compound	space group	method	remark	result
Ag2SiO3	P21/c, monoclinic	r2SCAN	-	net moment 0.00 μB/formula unit
CuHg2AlS4	I-4	HSE06	-	magnetic moment 0.00 μB per formula unit
CuSiAsS	Pca21, orthorhombic	r2SCAN	-	magnetic moment per formula unit 0.00 μB
rock-salt NiO	-	r2SCAN+U	-	net magnetic moment 0.00 μB/formula unit
NaGdGeO4	Pnma, orthorhombic	PBE+U	other calculations of this phase find no net moment	net moment 7.0 μB/formula unit
(AsCl4)(BCl4)	P-42m, tetragonal	r2SCAN+D4	-	magnetic moment per formula unit 0.00 μB
Ir2WO6	P42/mnm, tetragonal	B3LYP	-	total magnetic moment 0.00 μB/formula unit
ThC7	C2/m, monoclinic	r2SCAN	-	net magnetic moment 0.00 μB per formula unit